First-principles data

* MnPdAuAl in F-43m: r2SCAN + SOC orbital moments (spins along a, Mn) -0.004 μB, orbital moments (spins along a, Pd) 0.008 μB, orbital moments (spins along a, Au) 0.026 μB